First-principles data

Formula & Space group & Method & Result \\
\hline
Hf2Co6B & Fm-3m, cubic & r2SCAN meta-GGA & cell volume V (Z = 4) 417.8 Å³ \\
tetragonal iron telluride & P4/nmm, tetragonal & rev-vdW-DF2 & cell volume V (4 atoms) 84.64 Å³ \\
TcNiSi2 & Ibam, orthorhombic & r2SCAN meta-GGA & cell volume V 385.3 Å³; number of atoms in the cell 32 \\
Ni2AgSn & Fm-3m, cubic & DFT (PBEsol) & cell volume V (Z = 4) 225.6 Å³; volume per atom 14.10 Å³ \\
BaCu2O3 & I41/amd, tetragonal & HSE06 hybrid DFT & cell volume V 346.3 Å³; number of formula units Z 4; volume per atom 14.43 Å³ \\
calcium oxide (CaO) & - & r2SCAN meta-GGA & cell volume V (8 atoms) 110.2 Å³ \\
hafnium diselenide (HfSe2) & Fm-3m, cubic & PET-OMat-S (machine-learned potential) & cell volume V 282.6 Å³; number of atoms in the cell 12 \\
Co2RuPd2 & I4/mmm, tetragonal & r2SCAN meta-GGA & cell volume V 132.2 Å³; number of atoms in the cell 10 \\
Y3Zn2Ga & P-3m1, trigonal & DFT (PBEsol) & cell volume V (6 atoms) 131.4 Å³ \\
FeGa3 & P42/mnm & PET-OMat-S+D3(BJ) (machine-learned potential) & cell volume V 249.2 Å³; number of formula units Z 4 \\
TiWCN & R3m, rhombohedral & DFT (PBEsol) & cell volume V (hexagonal axes) 118.7 Å³; number of atoms in the cell 12 \\
Cs2Cu3SnF12 & R-3m, rhombohedral & r2SCAN meta-GGA & cell volume V (hexagonal axes) 893.2 Å³; number of atoms in the cell 54 \\
antiferrodistortive strontium titanate & - & MACE-MPA-0 (machine-learned potential) & cell volume V 245.0 Å³; number of atoms in the cell 20 \\
B32 lithium aluminide & - & PBE+D4 & cell volume V (16 atoms) 248.5 Å³; volume per atom 15.53 Å³ \\
MnRhTe4 & P2/m, monoclinic & r2SCAN meta-GGA & cell volume V 152.9 Å³; number of atoms in the cell 6 \\
thorium oxyselenide (ThOSe) & P4/nmm, tetragonal & DFT (PBEsol) & cell volume V (Z = 2) 111.6 Å³ \\
Cd3SeTe2 & C222, orthorhombic & r2SCAN meta-GGA & cell volume V 353.8 Å³; number of formula units Z 2 \\
Ba5La & P4/mmm & r2SCAN meta-GGA & cell volume V (Z = 1) 353.1 Å³ \\
Sr3Ca3Ru4O14 & P1, triclinic & r2SCAN meta-GGA & cell volume V 302.9 Å³; number of formula units Z 1 \\
Sc2Au4ZnGa & P4/mmm, tetragonal & MACE-MPA-0 (machine-learned potential) & cell volume V 144.5 Å³; number of atoms in the cell 8; volume per atom 18.06 Å³ \\
CaMgTi4O8 & Amm2 & DFT (PBE) & cell volume V (Z = 2) 292.8 Å³ \\
TaCoNi2 & Pmmn & r2SCAN meta-GGA & cell volume V 96.48 Å³; number of formula units Z 2 \\
Pb3HfTi2O9 & Cmmm & DFT-LDA & cell volume V 372.0 Å³; number of formula units Z 2 \\
Sr3Ag2Mg2P4 & P-3m1 & PET-OMat-S (machine-learned potential) & cell volume V (11 atoms) 260.7 Å³ \\
sodium magnesium phosphate (NaMgPO4) & I-4, tetragonal & r2SCAN meta-GGA & cell volume V 196.1 Å³; number of atoms in the cell 14 \\
CsHgCl3 & P4/mbm, tetragonal & r²SCAN+rVV10 & cell volume V 301.0 Å³; number of formula units Z 2 \\
AgNbSiS4 & Amm2, orthorhombic & r²SCAN+rVV10 & cell volume V (Z = 20) 2779 Å³ \\
CdI2-type hafnium disulfide & - & MACE-MPA-0+D3(BJ) (machine-learned potential) & cell volume V (Z = 1) 64.77 Å³ \\
In5Ga2P5As2 & Imm2 & SevenNet-0+D3(BJ) (machine-learned potential) & cell volume V 688.9 Å³; number of atoms in the cell 28; volume per atom 24.60 Å³ \\
2H-tin disulfide & P-3m1, trigonal & PBE+D3(BJ) & cell volume V (Z = 1) 67.35 Å³; volume per atom 22.45 Å³ \\
Cs2MnSnCl6 & Fm-3m & r²SCAN+U & cell volume V 1220 Å³; number of formula units Z 4 \\
SnICl & Pnma & r²SCAN+rVV10 & cell volume V (12 atoms) 380.9 Å³; volume per atom 31.74 Å³ \\